Simulation summary

Formula & Symmetry & Theory & Result \\
\hline
orthorhombic Sr2YMnS5 (strontium yttrium manganese sulfide) & Cmc21 & DFT-r2SCAN & antiferromagnetic transition temperature 117 K; mean-field ordering temperature 232 K; ΘCW -36 K; magnon bandwidth 42 meV; maximum spin wave speed c_max 16 km/s \\
Sr10Nb5O14N5 & C2/m & DFT-r2SCAN & density of states at the Fermi level 0.057 per eV per atom \\